crystal & symmetry & functional & bulk modulus [GPa] \\
\hline
In2AuAsTe2 & I-4m2 & PET-OMAD-S (machine-learned potential) & 50 \\